Calculated properties

In2 N5 Sc2 Y1 in C2/m / PET-OMat-S (machine-learned potential) / lowest q = 0 optical phonon frequency ν_opt (minus sign if imaginary) 110.7 cm-1 / lattice thermal conductivity at 300 K, averaged over x, y and z 6.293 W/(m K) / mean phonon thermal conductivity κph at 300 K, excluding phonon-isotope scattering 6.295 W/(m K)
Ir1 Sb2 in P2₁/c / r2SCAN + spin-orbit coupling (remark: The undoped crystal's own electrons and holes change the coefficient by 10 μV/K or more up to 10¹⁸ per cm³ at 600 K and up to 10¹⁹ at 900 K, and the second set's often at heavier doping and lower temperature too. Those values hang on the gap, and on giving electrons and holes the same relaxation time. HSE06 gives these bands a gap of 0.81 eV) / intrinsic S at T = 300 K (DOS scattering model) 690 uV/K / intrinsic S at T = 600 K (DOS scattering model) 394 uV/K / intrinsic S at T = 900 K (DOS scattering model) 251 uV/K
As1 Cs1 F6 Rb2 in P2₁/c / r²SCAN / energy above the ground-state hull 89 meV/atom / crystal binding energy relative to isolated atoms 3.67 eV per atom / crystal density 3.92 g cm⁻³
L12 VPt₃ / r²SCAN / net spin moment 0.35 μB per atom [measured: saturation moment per atom = 0.0253 μB (Cu3Au type, atomically ordered)]
Nb1 S8 Se2 W4 in Cm, 2D sheet, 1 layer / rVV10 / cleavage energy 0.48 J m⁻²
Tl2FePd3S6 in P-3m1 / r²SCAN / spacing between the uppermost valence band and the next one of like spin 0.01 eV
In3 V1 Zr2 in R-3m, on the lattice of Zr2VAl3 / AM05 / N(E) within ~0.2 eV of EF 0.827 states/eV per atom / spin polarization near the Fermi level -2.92 % / largest local spin magnetic moment μ_spin 0.522 Bohr magnetons
Sc4Ru3In in P4/mmm, neutral Sc vacancy, 32-atom cell, from the pure elements / HSE (remark: doubtful: it includes the strain energy of another functional's geometry) / defect formation enthalpy ΔHf 3.83 eV
RbF(100)/Ba₂Bi₂O₅(100) heterostructure / r2SCAN+rVV10 with HSE06 band edges / valence band offset (RbF relative to Ba₂Bi₂O₅) -3.04 eV / conduction band offset (RbF relative to Ba₂Bi₂O₅) 1.97 eV
Ba2 H1 O6 Os1 in Cm / r²SCAN / net spin moment 0.00 μB per atom
O6 Os1 Rb2 Y1 in Fm-3m / r²SCAN / mean Bader atomic volume of rubidium 20.7 Å^3 / mean Bader atomic volume of yttrium 12.5 Å^3 / mean Bader atomic volume of osmium 9.3 Å^3 / mean Bader atomic volume of oxygen 13.4 Å^3
ordered Hg₀.₇₅Cd₀.₂₅Cl₂ in R-3m / r2SCAN+rVV10 shifted to the HSE06 gap / lowest photon energy with direct absorption coefficient α_dir ≥ 1 μm⁻¹ 3.99 eV / calculated blueshift of the absorption onset from the bandgap 0.58 eV / lowest photon energy with direct absorption coefficient α_dir ≥ 10 μm⁻¹ 4.57 eV / linear absorption coefficient (direct transitions, 589 nm) 0.00 per μm / ideal solar cell efficiency for a 0.5 μm thick absorber with direct absorption only 0.2 %